- Ti$_{5}$AgSb$_{3}$ [P6$_{3}$/mcm]: DFT-r2SCAN (remark: metallic, and in good metals electrons carry most of the heat) bulk over shear modulus 1.84, longitudinal sound speed 5.18 km/s, transverse sound speed 2.91 km/s, mean sound speed 3.23 km/s, Debye temperature 365 K, minimum lattice thermal conductivity 0.88 W/(m K)
- Ca$_{3}$Ni$_{2}$PdPt$_{6}$ [R-3m]: DFT-r2SCAN (remark: metallic, and in good metals electrons carry most of the heat) bulk over shear modulus 2.30, longitudinal sound speed 4.40 km/s, transverse sound speed 2.31 km/s, mean sound speed 2.58 km/s, Debye temperature 295 K, minimum lattice thermal conductivity 0.74 W/(m K)
- Ba$_{7}$Nb(BO$_{3}$)$_{6}$ [R-3]: DFT-r2SCAN bulk over shear modulus 2.18, longitudinal sound speed 4.59 km/s, transverse sound speed 2.45 km/s, mean sound speed 2.74 km/s, Debye temperature 331 K, minimum lattice thermal conductivity 0.87 W/(m K)
- Fe$_{3}$NiSi$_{4}$ [R3]: DFT-r2SCAN (remark: metallic, and in good metals electrons carry most of the heat) bulk over shear modulus 1.66, longitudinal sound speed 7.92 km/s, transverse sound speed 4.58 km/s, mean sound speed 5.09 km/s, Debye temperature 685 K, minimum lattice thermal conductivity 1.9 W/(m K)
- MgHgTe2 [R3m]: r2SCAN+rVV10 bulk over shear modulus 3.11, longitudinal sound speed 3.15 km/s, transverse sound speed 1.49 km/s, mean sound speed 1.68 km/s, Debye temperature 154 K, minimum lattice thermal conductivity 0.32 W/(m K)
- Rh$_{2}$PtSn$_{4}$ [R-3m]: DFT-r2SCAN (remark: metallic, and in good metals electrons carry most of the heat) bulk over shear modulus 2.83, longitudinal sound speed 4.34 km/s, transverse sound speed 2.13 km/s, mean sound speed 2.39 km/s, Debye temperature 261 K, minimum lattice thermal conductivity 0.64 W/(m K)
- Y$_{3}$MgPd$_{2}$ [P4/mmm]: DFT-r2SCAN (remark: metallic, and in good metals electrons carry most of the heat) bulk over shear modulus 2.67, longitudinal sound speed 3.92 km/s, transverse sound speed 1.96 km/s, mean sound speed 2.20 km/s, Debye temperature 228 K, minimum lattice thermal conductivity 0.53 W/(m K)
- BaYSi$_{4}$N$_{7}$ [P6$_{3}$mc]: DFT-r2SCAN bulk over shear modulus 1.56, longitudinal sound speed 8.55 km/s, transverse sound speed 5.02 km/s, mean sound speed 5.57 km/s, Debye temperature 723 K, minimum lattice thermal conductivity 2.0 W/(m K)
- Ta$_{3}$V$_{2}$W$_{3}$ [Immm]: DFT-r2SCAN (remark: metallic, and in good metals electrons carry most of the heat) bulk over shear modulus 2.58, longitudinal sound speed 4.69 km/s, transverse sound speed 2.37 km/s, mean sound speed 2.66 km/s, Debye temperature 314 K, minimum lattice thermal conductivity 0.82 W/(m K)
- Mg$_{5}$Pd$_{4}$Al$_{4}$ [I4/m]: DFT-r2SCAN (remark: metallic, and in good metals electrons carry most of the heat) bulk over shear modulus 3.04, longitudinal sound speed 5.06 km/s, transverse sound speed 2.42 km/s, mean sound speed 2.72 km/s, Debye temperature 314 K, minimum lattice thermal conductivity 0.83 W/(m K)
- Ag$_{2}$NiGaF$_{7}$ [Imma]: r2SCAN+U bulk over shear modulus 3.16, longitudinal sound speed 4.66 km/s, transverse sound speed 2.20 km/s, mean sound speed 2.47 km/s, Debye temperature 313 K, minimum lattice thermal conductivity 0.91 W/(m K)
- SrYAgTe$_{3}$ [Cmcm]: r2SCAN+rVV10 bulk over shear modulus 3.06, longitudinal sound speed 3.15 km/s, transverse sound speed 1.50 km/s, mean sound speed 1.69 km/s, Debye temperature 161 K, minimum lattice thermal conductivity 0.35 W/(m K)
- C$_{8}$H$_{18}$Cl$_{2}$Cu$_{2}$S$_{2}$ [P2$_{1}$/c]: r2SCAN+rVV10 bulk over shear modulus 2.51, longitudinal sound speed 4.53 km/s, transverse sound speed 2.31 km/s, mean sound speed 2.59 km/s, Debye temperature 366 K, minimum lattice thermal conductivity 1.1 W/(m K)
- Rb$_{10}$Se$_{4}$S [I4/m]: r2SCAN+rVV10 bulk over shear modulus 2.52, longitudinal sound speed 2.83 km/s, transverse sound speed 1.44 km/s, mean sound speed 1.62 km/s, Debye temperature 139 K, minimum lattice thermal conductivity 0.27 W/(m K)
- Hf$_{2}$CuAu [P4mm]: DFT-r2SCAN (remark: metallic, and in good metals electrons carry most of the heat) bulk over shear modulus 2.38, longitudinal sound speed 3.97 km/s, transverse sound speed 2.06 km/s, mean sound speed 2.31 km/s, Debye temperature 262 K, minimum lattice thermal conductivity 0.66 W/(m K)
- Ge$_{2}$MoF$_{8}$ [P-1]: r2SCAN+U+rVV10 bulk over shear modulus 1.79, longitudinal sound speed 3.13 km/s, transverse sound speed 1.77 km/s, mean sound speed 1.97 km/s, Debye temperature 242 K, minimum lattice thermal conductivity 0.63 W/(m K)